Simulation summary

Ge10Si5C (Pm), In substituting for Ge (site 3 of 10), 1 in 20
functional: r2SCAN+SOC
DOS near EF (about ±0.4 eV): 0.107 states/eV per atom

Cs3AgGe4 (Pmmn)
functional: MACE-MPA-0 (machine-learned potential)
GH: 7.85 GPa
VRH Young's modulus: 20.27 GPa
ν (Hill average): 0.290
polycrystalline P-wave velocity: 2.484 km s⁻¹
polycrystalline shear wave velocity: 1.350 km s⁻¹
Debye temperature from elastic wave velocities: 132.9 K

HfTaMo (Amm2, No. 38)
functional: r²SCAN
average interband ε₂ between 800 and 2500 nm: 50

CuMgF4 (I4/mcm, No. 140)
functional: r²SCAN
remark: has imaginary modes; without LO-TO splitting
ω_max(Γ): 550 1/cm

BaCr(PO4)2 (P-3, No. 147)
functional: r2SCAN+U
average Bader charge of Ba: 1.71 e
average Bader charge of Cr: 2.20 e
average Bader charge of P: 3.88 e
average Bader charge of O: -1.46 e

KAu4Sn2 (I-4c2, No. 120)
functional: r²SCAN
unscreened Drude ħω_p: 4.67 eV
minimum unscreened plasma energy over polarizations: 4.18 eV
lowest plasmon energy: 9.97 eV
−ε1/ε2 at 633 nm: 0.16
solar absorptance of an opaque sample: 42 %
T_vis of a 10 nm film: 28 %

SrI2·6H2O (P321, No. 150)
functional: r2SCAN + spin-orbit coupling
valence-band spin splitting Δv: 5 meV
CB spin splitting: 0.00 meV

amorphous Fe79B14Si4Nb2Cu1
functional: r²SCAN
remark: a learned potential made the glass; this method failed its lab check
κph at room temperature: 0.95 W m⁻¹ K⁻¹

Ni3Zn22 (C2/m, No. 12)
functional: r2SCAN+DMFT at 600 K with a fixed double counting, paramagnetic
band gap of the paramagnetic state from DMFT: 0.0 eV
ratio of the DMFT effective mass to the band mass: 1.04
Sommerfeld parameter γ per f.u. in dynamical mean-field theory (DMFT): 12.1 mJ/(mol K²)
largest instantaneous local magnetic moment along one axis from DMFT: 0.85 Bohr magnetons
largest long-lived local moment along one axis in paramagnetic DMFT: 0.03 Bohr magnetons

Sc3InN4 (P63/mmc, No. 194)
functional: r²SCAN
ΔHf: -1.52 eV atom⁻¹

PaHBr2 (P63/mmc, No. 194)
functional: r2SCAN+rVV10
absolute value of the nuclear quadrupole coupling constant of bromine: 12.0 MHz
highest nuclear quadrupole resonance frequency of bromine: 6.01 MHz

NiCu4Zn3 (Immm, No. 71)
functional: r²SCAN
imaginary dielectric function ε2 (interband only) at 3 eV: 8.6
imaginary dielectric function ε2 (interband only) at 5 eV: 7.1

CaLaCuS3 (Pnma, No. 62)
functional: r²SCAN
me*[010]: 0.60 m0
effective electron mass in the a direction: 1.5 m0
electron effective mass along c: 2.5 m0

LiFe2Ga2RhO8 (P43212, No. 96)
functional: r2SCAN+U
calculated band-gap energy: 1.80 eV

Li2Ba2SbAs (P-6m2, No. 187), Fe_Li, 1d (1/3, 2/3, z) with z = 0.5, growth limit where the defect's ΔHf is lowest
functional: r2SCAN+rVV10 with HSE06 band edges
formation energy in the +1 charge state with the Fermi level at the valence band maximum: 0.51 eV
formation energy in the 0 charge state with the Fermi level at the valence band maximum: 1.15 eV
formation energy in the -1 charge state with the Fermi level at the valence band maximum: 2.68 eV
formation energy in the -2 charge state with the Fermi level at the valence band maximum: 4.53 eV

lanarkite-type Pb2O(SeO4)
functional: r²SCAN
main component Vzz of the EFG tensor at Se: -0.84 ×10²¹ V/m²
ηQ(Se): 0.61

Ba3Rh2ZrO9 (P63/mmc, No. 194)
functional: r²SCAN
remark: without LO-TO splitting
ω_max(Γ): 788 1/cm

K2LiVO4 (P21/c, No. 14)
functional: PBEsol
ρ_calc: 2.61 g/cm3

film of rhombohedral KNdTe2(10-14) on tetragonal tin dioxide (100), lattice match 2
functional: r2SCAN+rVV10
interface separation energy: 1.02 J/m²
shortest interatomic distance across the interface: 2.30 Å
interfacial dipole: -1.46 eV

HfTiNi2Ge4 (P4mm)
functional: r²SCAN
density of electronic states at εF: 0.58 per eV per atom

CsHoZnSe3 (Cmcm), at 600 K
functional: r2SCAN+rVV10
v_median of heat carriers along the axis of largest κ: 1.3 km s⁻¹
median phonon lifetime (heat-carrying modes, κ_max direction): 4.4 ps

CoPd2S2 (Ibam, No. 72)
functional: r²SCAN
ωp: 2.51 eV
rms band velocity at the Fermi level: 2.72 ×10⁵ m/s
figure of merit ρ0λ: 23.3 ×10⁻¹⁶ Ω m²
minimum unscreened plasma frequency: 2.43 eV
Drude plasma energy (maximum over directions): 2.62 eV
ρλ product along the best axis: 22.5 ×10⁻¹⁶ Ω m²

zinc(II) selenide, N_i migration, zinc-blende, net charge 0, unpaired electrons: 1
functional: HSE06
remark: this method missed its lab check
3D migration barrier: 1.37 eV

Li2SnTeO6 (Pnn2, No. 34)
functional: r²SCAN
average Bader charge of Li: 0.91 e
average Bader charge of Sn: 2.59 e
average Bader charge of Te: 3.44 e
average Bader charge of O: -1.31 e

Rb2LiScF6 (Fm-3m, No. 225)
functional: r²SCAN
E_above_hull: 0.0 meV per atom
crystal binding energy relative to isolated atoms: 4.84 eV atom⁻¹
ρ_calc: 3.90 g/cm3

Y2Al3Ge2 (C2/m, No. 12)
functional: r²SCAN
remark: metallic, and in good metals electrons carry most of the heat
ratio of bulk to shear moduli (K/G): 1.38
longitudinal elastic wave velocity (vl): 5.86 km s⁻¹
S-wave velocity VS: 3.56 km s⁻¹
average elastic wave velocity vm: 3.93 km s⁻¹
TD: 433 K
minimum lattice thermal conductivity κ_min: 0.99 W m⁻¹ K⁻¹

MgHgSe2 (Pmn21, No. 31)
functional: HSE06 with spin-orbit coupling where it matters, at 300 K
m*_DOS,e (HSE06): 0.14 m0

CdAlBiTe (R3m)
functional: r²SCAN
ρ_calc: 5.89 g/cm3
formation energy with respect to competing phases: 2 meV per atom
crystal binding energy relative to isolated atoms: 2.59 eV atom⁻¹

h-indium manganite (P63cm, No. 185)
functional: r2SCAN+U, by a search for non-collinear orders
net moment μ_net with unconstrained spin directions: 0.00 μB per formula unit

ZnInRhO4 (Imma, No. 74)
functional: r²SCAN
dimensionless Fröhlich coupling strength for electrons: 1.12
electron polaron stabilization energy: 62 meV
electron polaron effective mass: 0.64 m0
dimensionless Fröhlich hole–phonon coupling constant: 2.30
E_bind of the hole polaron: 130 meV
hole polaron effective mass: 3.4 m0

Ba3CrN3 (P63/m)
functional: r²SCAN
incompressibility: 34 GPa

Sr7Pd4O15 (Pc, No. 7)
functional: r²SCAN
E_above_hull: 0.0 meV per atom
crystal binding energy relative to isolated atoms: 4.74 eV atom⁻¹
ρ_calc: 5.80 g/cm3